First-principles data

## GeSb4S7 [#11]
r2SCAN+rVV10 results
isochoric heat capacity (50 K): 97 J/(mol K)
isochoric heat capacity (100 K): 186 J/(mol K)
isochoric heat capacity (200 K): 258 J/(mol K)
isochoric heat capacity (298 K): 280 J/(mol K)
isochoric heat capacity (600 K): 294 J/(mol K)
isochoric heat capacity (1000 K): 298 J/(mol K)